[r²SCAN] tetragonal ZnIr2Ta (I4/mmm): real relative permittivity (n² − k²) at 633 nm = 17, imaginary permittivity ε″ at 633 nm = 18
[MACE-MPA-0 (machine-learned potential)] cubic AlCuScLi (F-43m): lowest ω_opt(Γ) (< 0 if imaginary) = 167.3 cm-1
[r²SCAN] orthorhombic magnesium selenite (Pnma), evaluated at temperature T = 600 K: 3rd-order/2nd-order force ratio in percent for thermal displacements with classical statistics = 20, 4ph percentage of the scattering rate of heat-carrying modes = 8, Wigner coherence term as a percentage of total κ_L = 17
[r²SCAN] Ga3AlO6 (R-3): elastic constant C15 = -2.0 GPa
[r²SCAN] orthorhombic NbTi2ScO7 (Cmcm): calculated density = 5.042 g/cc, mean NN distance = 2.023 angstrom, unit-cell edge length a = 9.887 angstrom, unit cell dimension b = 7.150 angstrom, lattice constant c = 6.440 angstrom, Ti-site bond length averaged over the 7 nearest neighbours = 2.061 angstrom
[r2SCAN shifted to the HSE06 gap] CaTiSi2O7 (C2): photon energy hν at the 1 per micron onset of direct absorption = 4.94 eV, calculated optical absorption onset relative to E_g = 0.07 eV, photon energy hν at the 10 per micron onset of direct absorption = 5.16 eV, linear absorption coefficient (direct transitions, 589 nm) = 0.00 per μm, ideal PCE at 0.5 μm absorber thickness (direct transitions only) = 0.0 %
[r2SCAN+U] RbNa2Np2O7 (P-1): hull distance = 50 meV/atom, calculated density = 6.52 g/cc
[r²SCAN] tetragonal Zr3Si (P4_2/n): elastic constant C11 = 196 GPa, elastic constant C12 = 83.7 GPa, elastic constant C13 = 70.7 GPa, elastic constant C33 = 208 GPa, elastic constant C44 = 51.9 GPa, elastic constant C66 = 66.9 GPa
[r²SCAN] tetragonal GaPt4Mg3 (I4/mmm): bulk modulus K = 153 GPa
[r²SCAN] cubic InSc3(111) (Pm-3m), InSc3-terminated, with InSc3 beneath: average surface stress (f_xx + f_yy)/2 (positive in tension) = 0.7 N/m
[r2SCAN+rVV10] trigonal GdSiCl (P-3m1): barrier height for layer gliding = 1.65 meV/Å^2, sliding energy barrier (higher value if there are two interlayer gaps) = 1.65 meV/Å^2
[SevenNet-l3i5 (machine-learned potential)] monoclinic Al5NAs2PSb (Cm): average volume per atom = 20.8 Å^3/atom
[r²SCAN] rhombohedral PtLa6O12 (R-3): elastic constant C11 = 193 GPa, elastic constant C12 = 98.8 GPa, elastic constant C13 = 85.1 GPa, elastic constant C33 = 199 GPa, elastic constant C44 = 51.7 GPa, elastic constant C14 = 1.2 GPa
[GGA-PBEsol] tetragonal OsBeGe (I4mm) (remark: doubtful): harmonic average of the effective mass of holes over crystal directions = 0.184 m₀
[r2SCAN+rVV10 with HSE06 band edges] β-InSe (P63/mmc), interstitial H: zero-phonon transition energy for electron capture by the q = 0 defect = 0.74 eV, lattice reorganization energy λ (e⁻ capture, initial q = 0) = 0.27 eV, average phonon energy ⟨ħω⟩ for electron trapping at a defect of charge 0 = 40 meV, lower bound on the HR factor for electron capture at charge 0 = 6.7, classical activation energy for non-radiative electron capture by a centre of charge 0 = 0.21 eV, PL peak position for radiative electron capture by the 0 charge state = 0.47 eV
[r2SCAN+rVV10] monoclinic La6P5 (C2/m): number of interstitial electrons per formula unit = 0.20